DFT results

| formula | space group | method | formation energy from the elements [eV/atom] |
|---|---|---|---|
| tetragonal ZrRh2Cu | P4/mmm, No. 123 | PBEsol | -0.61 |